## rhombohedral BaLu$_2$HfO$_6$ (#146)
HSE06 results
cell volume V (hexagonal axes): 432.3 Å³
number of atoms in the cell: 30

## BiSb3Te6 (Pm)
MACE-MPA-0+D3(BJ) (machine-learned potential) results
cell volume V (Z = 1): 321.8 Å³
volume per atom: 32.18 Å³

## C7H5N3S6 (P-1)
rVV10 results
cell volume V: 571.9 Å³
number of atoms in the cell: 42

## monoclinic K$_2$ZnZrSe$_3$S (#6)
r²SCAN results
cell volume V: 413.4 Å³
number of atoms in the cell: 16
volume per atom: 25.84 Å³

## α-tellurium(IV) oxide (#92)
HSE06+D3 results
cell volume V: 171.7 Å³
number of atoms in the cell: 12

## monoclinic SnHBr$_3$ (#14)
r2SCAN+rVV10 results
cell volume V (Z = 4): 576.2 Å³

## tetragonal CoNiHg$_2$ (#123)
HSE06 results
remark: not the ground state; doubtful
cell volume V (4 atoms): 64.86 Å³

## orthorhombic Ru$_3$PdAl$_4$ (#47)
GGA-PBEsol results
cell volume V: 106.5 Å³
number of formula units Z: 1

## trigonal CsYBiH (#156)
r2SCAN+D3(BJ)-ATM results
cell volume V (4 atoms): 151.7 Å³

## orthorhombic HgZn$_3$Te$_4$ (#31)
r2SCAN+rVV10 results
cell volume V (16 atoms): 473.4 Å³

## triclinic TaVSbTe$_6$ (#1)
r2SCAN+rVV10 results
cell volume V (Z = 8): 2124 Å³

## monoclinic W$_4$Se$_7$Te (#8)
PET-OMat-S+D3(BJ) (machine-learned potential) results
cell volume V: 494.9 Å³
number of atoms in the cell: 24